EuOs2P2 in I4/mmm by r2SCAN meta-GGA -> energy above the convex hull 8 meV/atom, cohesive energy of the solid 5.83 eV/atom, density of states at the Fermi level 0.47 per eV per atom, bare Sommerfeld coefficient 5.50 mJ/(mol K²), calculated density 11.18 g/cm³, DFT+SOC formation energy -0.767 eV/atom
SrNiRh in Imma by r2SCAN meta-GGA -> energy above the convex hull 36 meV/atom, cohesive energy of the solid 4.10 eV/atom, density of states at the Fermi level 0.62 per eV per atom, bare Sommerfeld coefficient 4.38 mJ/(mol K²), calculated density 7.76 g/cm³